tetragonal BaMnPF (P4/nmm), temperature: 300 K
functional: r2SCAN
median phonon MFP for thermal transport: 43 nm
median speed of heat-carrying phonons: 2.2 km/s
median heat-carrier lifetime: 19 ps